Calculations on Fe on Ga's site next to interstitial Ga in wurtzite GaN (P63mc) with HSE06 (remark: Fe_Ga–Ga_i(+3) has rearranged away from the named sites) yield a binding energy (positive if they attract) (Fe_Ga(0) + Ga_i(+3) → Fe_Ga–Ga_i(+3)) of 1.38 eV.
With r2SCAN+rVV10, we obtain for monoclinic BiIn₂SbTe₄ (P2/m) (temperature: 300 K) a cubic forces at classical thermal displacements percent of harmonic of 26, a four phonon percent of heat carrying phonons scattering of 15 and a tunnelling percent of conductivity of 15.
With r²SCAN, we obtain for Se in place of As at the interface of Ag(110) on GaAs(110) (2.2×10¹⁴ per cm²) (remark: a lone dopant may differ; an idealized interface; this method failed its lab check on Si and Ge) an electron barrier of 0.56 eV and a hole barrier of 0.40 eV.
With r²SCAN, we obtain for tetragonal Sc₃ZrCu₂ (P4mm) a field gradient Vzz (Zr) of 0.35 ×10²¹ V/m², a field gradient's asymmetry (Zr) of 0.00, a quadrupole coupling size (Zr) of 1.51 MHz and a highest NQR line (Zr) of 0.452 MHz.
Calculations on MgZr4N5 (I4/m) with PET-OMat-S (machine-learned potential) yield a shear modulus (Hill average) of 151.3 GPa, a Young's modulus (Hill average) of 369.4 GPa, an elastic constant C11 of 433.3 GPa, an elastic constant C12 of 117.6 GPa, an elastic constant C13 of 103.9 GPa and an elastic constant C33 of 471.1 GPa.
Calculations on a neutral Fe vacancy (next to 6 Co and 6 Ni) in orthorhombic Fe₂Co₂PtNi₃ (Pmm2) (relative to the pure elements, supercell of 32 atoms) with PET-OMat-S (machine-learned potential) yield a formation energy of 2.15 eV.
With r²SCAN, we obtain for orthorhombic Sc₃TaO₇ (Cmcm) a cohesive energy with spin-orbit coupling of 7.13 eV/atom.
Calculations on monoclinic CsUP₃O₁₁ (P2₁/c) with r²SCAN yield an elastic constant (C46) of 1.7 GPa.
With r²SCAN, we obtain for monoclinic CaYb(CN₂)Br₂ (Cm) an electron mass (along a) of 1.1 m_e, an electron mass (along b) of 1.2 m_e and an electron mass (normal to the ab plane) of 2.4 m_e.
With PBEsol, we obtain for trigonal ordered LaPd₂In₀.₅Al₀.₅ (P-3m1) a density of states within about 0.4 eV of the Fermi level of 0.538 states/eV per atom.
With r²SCAN, we obtain for trigonal YSiBO₅ (P3₁) a field gradient Vzz (Y) of -11.2 ×10²¹ V/m², a field gradient's asymmetry (Y) of 0.68, a field gradient Vzz (Si) of -4.19 ×10²¹ V/m², a field gradient's asymmetry (Si) of 0.92, a field gradient Vzz (B) of 0.63 ×10²¹ V/m² and a field gradient's asymmetry (B) of 0.76.
Calculations on monoclinic Ti₂VO₅ (C2/c) (start: r²SCAN+U) with G₀W₀@r2SCAN+U yield a splitting of the conduction edge between the spins by G0W0 from r2SCAN+U of 0.00 eV and a splitting of the valence edge between the spins by G0W0 from r2SCAN+U of 0.00 eV.
Calculations on monoclinic CaLa₅Bi₆ (C2/m) with r2SCAN+rVV10 (remark: metallic, and in good metals electrons carry most of the heat) yield a bulk over shear modulus of 2.15, a longitudinal sound speed of 3.24 km/s, a transverse sound speed of 1.74 km/s, a mean sound speed of 1.94 km/s, a Debye temperature of 175 K and a minimum lattice thermal conductivity of 0.34 W/(m K).
With r2SCAN+U, we obtain for CoPtO2 (R-3m) a mean on site force constant (Co) of 541 N/m, a mean on site force constant (Pt) of 313 N/m and a mean on site force constant (O) of 358 N/m.
With r²SCAN, we obtain for hexagonal CaRh₆Ge₄ (P-6m2) a bulk modulus of 184 GPa.
Calculations on AuAsS4 (P-1) with PET-OMat-S+D3(BJ) (machine-learned potential) yield a formation energy of -0.01 eV/atom.
With r2SCAN+rVV10, we obtain for monoclinic GeTeSe (C2/m) (temperature: 300 K) a lattice thermal conductivity within one 100 nm grain (a) of 0.45 W/(m K), a lattice thermal conductivity within one 100 nm grain (b) of 5.1 W/(m K) and a lattice thermal conductivity within one 100 nm grain (c) of 0.51 W/(m K).
With r²SCAN, we obtain for monoclinic Sr₃ZnIrO₆ (C2/c) a magnetic moment of 0.09 μB/atom.
Calculations on Mg2Zn2STe3 (Cm) with r2SCAN+D3(BJ)-ATM yield a hole mass (harmonic mean over directions) of 0.365 m_e.
Calculations on orthorhombic ZnAl₅ (Amm2) with r²SCAN yield a resistivity times mean free path along worst axis of 6.45 ×10⁻¹⁶ Ω m².
Calculations on triclinic IrTeSe₂ (P1) with r²SCAN yield a mean Bader basin volume (Ir) of 19.7 Å³, a mean Bader basin volume (Te) of 27.9 Å³ and a mean Bader basin volume (Se) of 25.0 Å³.
Calculations on MgZnSe2 (R3m) with r²SCAN yield a lattice constant a of 4.099 Å, a lattice constant c of 20.15 Å, a density of 4.207 g/cm³, a mean distance to the nearest neighbour of 2.483 Å, a shortest distance from Se to its first shell of neighbours of 2.454 Å and a longest distance from Se to its first shell of neighbours of 2.576 Å.
With r2SCAN+rVV10, we obtain for orthorhombic BaAcON (Pca2₁) a formation energy of -2.03 eV/atom.
With r2SCAN+U, we obtain for MgMnO(PO4) (Cc) (remark: without LO-TO splitting) a highest zone-center phonon of 1096 cm-1.